When Li10Fe6V(PO4)8 (#1) is calculated with r2SCAN+U, the swelling with the Li, against the emptied crystal is 6.5 %, the mean voltage for removing all the Li is 3.80 V, the mean binding energy of the Li is 3.80 eV, the energy above rivals with all the Li removed is 106 meV per atom and the specific energy as a cathode for Li is 838 Wh/kg.